Simulation summary

| Compound | Space group | Theory | Remark | Result |
|---|---|---|---|---|
| Ba4Zr27InPb4 | Cmm2 | r²SCAN | - | volume of the conventional unit cell 2040 Å³; number of formula units Z 2; volume per atom 28.34 Å³ |
| Nb3Au2 | I4/mmm | r²SCAN | - | volume of the conventional unit cell (10 atoms) 176.7 Å³; volume per atom 17.67 Å³ |
| Co7Ga | I4/mmm | MACE-MPA-0 (machine-learned potential) | - | volume of the conventional unit cell (16 atoms) 180.2 Å³ |
| Sc2Zr2CoNiZn2 | I4mm | PET-OMat-S (machine-learned potential) | - | volume of the conventional unit cell 277.4 Å³; number of formula units Z 2 |
| SC16 GaAs | Pa-3 | PET-OMAD-S (machine-learned potential) | - | volume of the conventional unit cell (Z = 8) 334.3 Å³ |
| Mg7CdO8 | R-3m | HSE | - | volume of the conventional unit cell (hexagonal axes) 467.5 Å³; number of formula units Z 3; volume per atom 9.740 Å³ |
| niobium-tin | Pm-3m | SevenNet-l3i5 (machine-learned potential) | - | volume of the conventional unit cell 76.26 Å³; number of formula units Z 1 |
| MnPtSb | F-43m | r²SCAN | - | volume of the conventional unit cell 239.8 Å³; number of atoms in the cell 12 |
| V6IrRh | Pm-3 | GGA-PBEsol | - | volume of the conventional unit cell 105.5 Å³; number of atoms in the cell 8 |
| InIr4Se8 | F-43m | r²SCAN | - | volume of the conventional unit cell (Z = 4) 1201 Å³ |
| RbCu3S2 | C2/m | HSE | - | volume of the conventional unit cell 461.0 Å³; number of formula units Z 4 |
| FeRu3 | I4/mmm | TM | not the ground state | volume of the conventional unit cell (Z = 2) 103.9 Å³ |